Computed values

TaAgS₂ (#194); SevenNet-l3i5 (machine-learned potential); volume of the conventional unit cell (Z = 2): 156.2 Å³
KRbSiF2Cl4 (Cm); vdW-DF3-opt1; volume of the conventional unit cell: 402.1 Å³; number of formula units Z: 2; volume per atom: 22.34 Å³
Na₃ClI₂ (#44); r2SCAN meta-GGA; volume of the conventional unit cell: 459.9 Å³; number of atoms in the cell: 12; volume per atom: 38.32 Å³
B20 ruthenium monosilicide; DFT (PBEsol); volume of the conventional unit cell: 103.2 Å³; number of formula units Z: 4
Mg₆CdMnGa₈Al₈O₃₂ (#1); PBE0; volume of the conventional unit cell: 551.0 Å³; number of formula units Z: 1
Nb4Mo (I4/m); MACE-MPA-0 (machine-learned potential); volume of the conventional unit cell: 176.4 Å³; number of atoms in the cell: 10
Zn₄SnSiO₈ (#216); DFT (PBE); volume of the conventional unit cell: 621.6 Å³; number of formula units Z: 4
Sr₂Ag₃In₄Ge (#115); r2SCAN meta-GGA; volume of the conventional unit cell: 253.0 Å³; number of formula units Z: 1